DFT results

crystal & symmetry & theory & result \\
\hline
Pt(111)/ML GaS & - & r2SCAN+rVV10 & unrelaxed work of separation 0.783 J/m²; spacing 2.40 Å; work function of the contact 5.88 eV; change of vacuum level on adding the sheet -1.25 eV \\
IrGaCaO6 & P-31c & r²SCAN & elastic constant (C11) 225 GPa; elastic constant (C12) 119 GPa; elastic constant (C13) 68.0 GPa; elastic constant (C33) 110 GPa; elastic constant (C44) 44.2 GPa; elastic constant (C15) 19.7 GPa \\
cubic C(111)/MgO(100) & - & r2SCAN+rVV10 & shortest distance across 1.48 Å \\
BaCaHf2O6 & R3 & HSE06 & formation energy -3.42 eV per atom \\